- intermetallic Cr3Al4 (space group #139): r2SCAN unit-cell volume (14 atoms) 193.5 Å³, volume per atom 13.82 Å³
- Nb2Ni2GeSi (space group #26): PBEsol unit cell volume 163.0 Å³, number of formula units Z 2
- neodymium tin antimonide (NdSn2Sb2) (space group #129): r2SCAN+rVV10 volume of the unit cell 285.9 Å³, number of atoms in the cell 10
- CdIn2Te2Se2 (space group #5): PBEsol unit cell volume (14 atoms) 440.5 Å³
- sodium strontium indium arsenide (NaSrInAs2) (space group #12): r2SCAN+rVV10 volume of the conventional unit cell (20 atoms) 575.0 Å³
- Cu2AlBSe4 (space group #82): r2SCANh volume of the conventional unit cell (Z = 2) 306.9 Å³, volume per atom 19.18 Å³
- RbNbTeO6 (space group Imma): r2SCAN unit cell volume 545.8 Å³, number of atoms in the cell 36
- Ag3TaS4 (space group Pmn21): r2SCAN cell volume V 375.4 Å³, number of formula units Z 2
- calcium gold antimonide (CaAu4Sb2) (space group #166): PBEsol unit cell volume (hexagonal axes) 452.1 Å³, number of formula units Z 3
- cadmium lead telluride (Cd5Pb3Te8) (space group #8): PBE+D3 volume of the conventional unit cell (Z = 2) 1119 Å³
- BaCaSbH (space group #187): B1WC conventional cell volume 109.5 Å³, number of formula units Z 1
- calcium vanadium osmium oxide (Ca2VOsO6) (space group #14): PBE+U unit-cell volume 234.0 Å³, number of formula units Z 2
- rubidium zinc indium bromide (RbZnInBr6) (space group #149): PET-OMAD-S (machine-learned potential) volume of the unit cell 308.1 Å³, number of atoms in the cell 9
- SrHfO3 (space group R-3c): r2SCAN unit cell volume (hexagonal axes, Z = 6) 411.0 Å³
- intermetallic TaNb5Bi6 (space group #8): r2SCAN unit cell volume 551.8 Å³, number of atoms in the cell 24
- manganese palladium germanide (MnPdGe2) (space group #10): r2SCAN unit-cell volume (16 atoms) 260.8 Å³
- tin aluminum nitride (Sn3AlN) (space group #221): PET-OMat-S (machine-learned potential) volume of the unit cell (Z = 1) 108.8 Å³, volume per atom 21.75 Å³
- PbSn2O6 (space group Pbcn): r2SCAN volume of the conventional unit cell (36 atoms) 448.2 Å³
- In3Ga2P4As (space group #160): PBE cell volume (hexagonal axes, 30 atoms) 743.5 Å³
- Na2PtO2 (space group Immm): rev-vdW-DF2 cell volume 138.2 Å³, number of atoms in the cell 10, volume per atom 13.82 Å³
- intermetallic IrPd3 (space group #221): r2SCAN unit cell volume (4 atoms) 58.58 Å³
- platinum nickel germanide (PtNiGe2) (space group #31): PBE unit cell volume (Z = 2) 123.1 Å³
- cesium potassium lithium selenide (CsK2LiSe4) (space group #140): r2SCAN unit cell volume 1142 Å³, number of formula units Z 4
- CoIrSb2Te2 (space group P21): PBEsol cell volume V (12 atoms) 249.2 Å³, volume per atom 20.77 Å³